DFT results

When AmTaO2N (Ama2) is calculated with r²SCAN, the formation energy is -2.57 eV atom⁻¹.

When TaNbB4 (Pmmm) (1 + 1 superlattice) is calculated with AM05, the formation energy is -0.78 eV atom⁻¹.

When Ta4Rh3Pd9 (P-6m2) is calculated with r²SCAN, the formation energy is -0.51 eV atom⁻¹.

We ran PET-MAD-S 1.6 (machine-learned potential) on MgY2B6 (P6/mmm) and found that its formation energy is -0.50 eV atom⁻¹.

When Ta4Cr3Fe (Pmmm) is calculated with r²SCAN, the formation energy is 0.04 eV atom⁻¹.

When HfTiZr2Ta4Ge4 (P4mm) (2/2 superlattice) is calculated with PBEsol, the formation energy is -0.63 eV atom⁻¹.

We ran r²SCAN on Y2BiH3 (C2/m) and found that its formation energy is -0.82 eV atom⁻¹.

We ran LDA on Al5P4As (R-3m) and found that its formation energy is -0.38 eV atom⁻¹.

When C12H12Cu3N8 (P-1) is calculated with r2SCAN+rVV10, the formation energy is 0.02 eV atom⁻¹.

We ran r2SCAN+U+rVV10 on CdMn3Br8 (R-3m) and found that its formation energy is -1.20 eV atom⁻¹.

When Mo3Al (Fm-3m) is calculated with RPA@PBEsol (remark: doubtful: it includes the strain energy of another functional's geometry), the formation energy is 0.03 eV atom⁻¹.

When Sn2SiGe (P63mc) is calculated with MACE-MPA-0 (machine-learned potential), the formation energy is 0.09 eV atom⁻¹.

We ran r²SCAN on LaNi5Si3 (Cmcm) and found that its formation energy is -0.70 eV atom⁻¹.

When CsCeHgBr6 (P312) is calculated with r2SCAN+rVV10, the formation energy is -1.55 eV atom⁻¹.

When IrSeI (C2/m) is calculated with r2SCAN+rVV10, the formation energy is -0.23 eV atom⁻¹.

We ran r²SCAN on Y3Cu4Si2 (C2/m) and found that its formation energy is -0.55 eV atom⁻¹.

When NaPdInF6 (P-31c) is calculated with r²SCAN, the formation energy is -2.37 eV atom⁻¹.

We ran r2SCAN+rVV10 on K3Ce2InS6 (C2/m) and found that its formation energy is -1.77 eV atom⁻¹.

We ran r²SCAN on Cs2NpI6 (Fm-3m) and found that its formation energy is -1.70 eV atom⁻¹.

When Rb2RuClBr5 (I4mm) is calculated with vdW-DF2, the formation energy is -1.59 eV atom⁻¹.

When ScNi6Si4 (P-6m2) is calculated with r²SCAN, the formation energy is -0.67 eV atom⁻¹.

When a random solid solution of ZrxNb1−xO2 (x = 0.75) (P2_1/c) is calculated with r²SCAN, the formation energy is -3.47 eV atom⁻¹.

We ran r2SCAN+U on TlFeF4 (P2_1/m) and found that its formation energy is -2.44 eV atom⁻¹.

We ran r2SCAN+rVV10 on aluminium chloride (C2/m) and found that its formation energy is -1.78 eV atom⁻¹. Experiment gives AlCl3 (hexagonal) a formation enthalpy of -704.2 kJ/mol (298 K).